Computed values

At the DFT (LDA) level, Ru4Pt2CoNiAl8 [I4/mmm] (remark: doubtful: it includes the strain energy of another functional's geometry) shows a mixing energy relative to Ru2PtCoAl4 and Ru2PtNiAl4 in the P4/mmm structure of -0.513 meV atom⁻¹.